First-principles data

* PtSi3P4 (space group I-42m): r²SCAN magnetic moment per formula unit 0.00 μB
* Ho6PoO12 (space group #148): r²SCAN (remark: 4f moments left out) total magnetic moment 0.00 μB per formula unit
* Sr2AgPbCl8 (space group #2): r2SCAN+rVV10 total spin moment 0.00 μB/formula unit
* TlPuO(AsO4) (space group #15): r2SCAN+U magnetic moment 4.0 μB per formula unit
* CuHg2GaS4 (space group I-4): r²SCAN net magnetic moment 0.00 μB/formula unit
* Li2MgSi (space group #225): GGA-PBE total magnetic moment per formula unit 0.00 μB
* Ag3Hg2In3Te8 (space group #81): r2SCAN+rVV10 M_tot 0.00 μB per formula unit
* YMgCrS4 (space group #74): r²SCAN magnetic moment 0.00 μB/formula unit
* Ni7Sb (space group #225): GAM (remark: another spin order may be lower) net moment 2.48 μB/formula unit
* MgIn16Ge7Te32 (space group #82): HSEsol net moment 0.00 μB/formula unit
* LuMn2Sn2 (space group #139): vdW-DF2 (remark: not the ground state) M_tot 6.76 μB per formula unit
* VBO4 (space group #82): HSE net moment per formula unit 0.00 μB
* Ce2Ta3O8Se2 (space group #58): r²SCAN (remark: the magnetic order is undecided) total magnetic moment 0.00 μB per formula unit
* La6As2Te3Se (space group #12): r2SCAN+rVV10 magnetic moment 0.00 μB/formula unit
* FeInAsS (space group #129): GGA-PBE (remark: another spin order may be lower) magnetic moment 3.12 μB per formula unit
* Mo2Os2Ir5Pt (space group C2/m): r²SCAN total magnetic moment 0.00 μB per formula unit
* Ni2AuCu (space group I-4m2): GGA-PBEsol total spin moment per formula unit 0.64 μB
* PaOs2 (space group I-42d): r²SCAN total spin moment 0.00 μB per formula unit
* WO3 (tungsten trioxide) (space group #157): r²SCAN net magnetic moment per f.u. 0.00 μB
* Cd(OH)Cl (cadmium hydroxychloride) (space group #186): HSE06+D3 net magnetic moment per f.u. 0.00 μB
* NaSb(BO3)2 (space group #148): r²SCAN magnetic moment 0.00 μB per formula unit
* Mg3Cu5O8 (space group Pm): GGA-PBE (remark: another spin order may be lower) total spin moment 2.07 μB/formula unit
* TiPdAs (space group P-62m): r²SCAN total magnetic moment per formula unit 0.00 μB
* CsNi20N4 (space group #65): r²SCAN (remark: the magnetic order is undecided) net magnetic moment 8.83 μB/formula unit